Computed values

| Crystal | Space group | Functional | Result |
|---|---|---|---|
| triclinic Ag2AuCl5 | P-1 | r2SCAN | cell volume V (Z = 2) 408.5 Å³; volume per atom 25.53 Å³ |
| Ba3Zn4 | Cmcm | r²SCAN+rVV10 | unit cell volume (Z = 4) 835.8 Å³; volume per atom 29.85 Å³ |
| monoclinic AgZnGaSe3 | Cm | r2SCAN | cell volume 290.1 Å³; number of formula units Z 2 |
| tetragonal CaY2AlO | P4/mmm | SevenNet-0 (machine-learned potential) | unit cell volume 107.6 Å³; number of formula units Z 1; volume per atom 21.52 Å³ |
| Ni5PdB6 | Cm | PBEsol | unit cell volume (24 atoms) 216.0 Å³; volume per atom 9.002 Å³ |
| Fe5Ni | R-3m | MACE-MPA-0 (machine-learned potential) | volume of the conventional unit cell (hexagonal axes) 247.4 Å³; number of formula units Z 3 |
| tetragonal Cs2Li2SeTe | P4mm | PBEsol | unit cell volume 184.6 Å³; number of formula units Z 1 |
| hexagonal PtPb | P63/mmc | MS-B86bl | unit-cell volume 88.04 Å³; number of atoms in the cell 4 |
| orthorhombic IrTeBr | Pmmn | r²SCAN+D4 | cell volume 153.8 Å³; number of formula units Z 2 |
| HfTi3Si8 | C222 | PBE | unit-cell volume 353.3 Å³; number of formula units Z 2 |
| hexagonal Y3IrNi2Al3 | P-62m | SevenNet-0 (machine-learned potential) | unit-cell volume 168.5 Å³; number of atoms in the cell 9; volume per atom 18.72 Å³ |
| La3RuSb | Pm-3m | HISS | volume of the conventional unit cell 159.1 Å³; number of formula units Z 1 |
| Rh3Pt3Au2Zn4 | I4/mmm | HSE06 | unit cell volume 348.9 Å³; number of atoms in the cell 24; volume per atom 14.54 Å³ |
| orthorhombic BiCdS2Cl | Pnma | r²SCAN+rVV10 | unit cell volume 472.0 Å³; number of formula units Z 4 |
| hexagonal BaTi6S8 | P-6 | r2SCAN | conventional cell volume (15 atoms) 267.8 Å³ |
| monoclinic C2H8N6NiS2 | P21/c | r²SCAN+rVV10 | unit cell volume 369.4 Å³; number of atoms in the cell 38 |
| cubic tungsten dinitride (WN2) | Fd-3m | LDA | conventional cell volume 595.9 Å³; number of formula units Z 8; volume per atom 24.83 Å³ |
| CdHgTe2 | R3m | SevenNet-l3i5 (machine-learned potential) | conventional cell volume (hexagonal axes) 440.4 Å³; number of atoms in the cell 12 |
| monoclinic PbSnSeS | C2 | r2SCAN | cell volume (Z = 4) 440.6 Å³; volume per atom 27.54 Å³ |
| tetragonal Ta2ZrC3 | P4/nmm | BLYP | unit cell volume 146.0 Å³; number of formula units Z 2 |
| LaZrTa3O11 | P6322 | r²SCAN+rVV10 | volume of the conventional unit cell (Z = 2) 428.5 Å³ |
| orthorhombic MgZnO2 | Pmmn | rigid-ion Morse (force field) | conventional cell volume 148.6 Å³; number of formula units Z 4 |
| CrSeBr | P42/mmc | r²SCAN+rVV10 | unit cell volume (Z = 4) 275.3 Å³ |
| orthorhombic TiPtSiGe | Pmn21 | PBE | volume of the conventional unit cell (8 atoms) 129.2 Å³ |
| rhombohedral NaY3Se4 | R-3m | r2SCAN | cell volume (hexagonal axes, Z = 3) 591.8 Å³ |
| hexagonal La3CuIn5 | P-62m | PBEsol | unit cell volume 233.3 Å³; number of formula units Z 1 |
| AuSnBi | F-43m | HSE06 | volume of the unit cell (12 atoms) 325.0 Å³ |
| cubic HfNb3C4 | Pm-3m | r2SCAN | unit cell volume (Z = 1) 92.16 Å³; volume per atom 11.52 Å³ |
| Mg2Pt4Ag2B | I4/mmm | vdW-DF2 | volume of the conventional unit cell 305.8 Å³; number of formula units Z 2; volume per atom 16.99 Å³ |
| orthorhombic Sr2Y2AgAuSe6 | Amm2 | PET-OMAD-S (machine-learned potential) | unit-cell volume (24 atoms) 588.3 Å³ |
| cubic perovskite cesium magnesium chloride | - | PBEsol | volume of the unit cell 127.3 Å³; number of formula units Z 1; volume per atom 25.46 Å³ |
| tetragonal zinc thioaluminate (ZnAl2S4) | I-4 | r2SCAN | cell volume V 292.0 Å³; number of formula units Z 2 |